DFT results

* CoIrLa6Sn2 (C2/m, #12): r²SCAN unit cell volume 640.4 Å³, number of atoms in the cell 20
* CuGaS2 (Fdd2): MACE-MPA-0 (machine-learned potential) unit cell volume (32 atoms) 614.5 Å³
* Cs3Sr2Te6U (C2/m, #12): r²SCAN+rVV10 cell volume V (24 atoms) 1013 Å³, volume per atom 42.22 Å³
* GeNiRuZn (Pmmm, #47): r²SCAN volume of the conventional unit cell (Z = 1) 50.80 Å³
* KTiO(AsO4) (Pna21): r²SCAN+D3 cell volume 921.0 Å³, number of formula units Z 8
* SiSn (Cm, #8): GFN1-xTB (tight binding) volume of the unit cell 321.2 Å³, number of formula units Z 6
* Sc3GaN4 (C2/c): PBEsol unit cell volume (32 atoms) 345.8 Å³, volume per atom 10.81 Å³
* Ba2As (P-3m1): r²SCAN+rVV10 unit cell volume 158.2 Å³, number of formula units Z 1
* Al6Ba5O14 (Cmc2_1, #36): r²SCAN conventional cell volume (100 atoms) 1532 Å³, volume per atom 15.32 Å³
* Ag2LiS3Sb (Cc, #9): r²SCAN+rVV10 cell volume (28 atoms) 597.2 Å³
* MgCuSnGeO6 (R3): PBEsol cell volume (hexagonal axes, Z = 3) 315.6 Å³, volume per atom 10.52 Å³
* AgCu4Ru2 (R3m, #160): r²SCAN cell volume (hexagonal axes, 21 atoms) 274.9 Å³
* O9PuRb3U2 (P3m1, #156): r²SCAN+U cell volume V 245.6 Å³, number of formula units Z 1
* ordered Si1.5Ge0.5C (P3m1, #156): PET-MAD-S 1.6 (machine-learned potential) unit cell volume (12 atoms) 155.9 Å³, volume per atom 12.99 Å³
* MnRh3V2 (Cmmm, #65): r²SCAN conventional cell volume 163.4 Å³, number of formula units Z 2
* S2Zr (R-3m, #166): r²SCAN+rVV10 unit cell volume (hexagonal axes) 210.4 Å³, number of atoms in the cell 9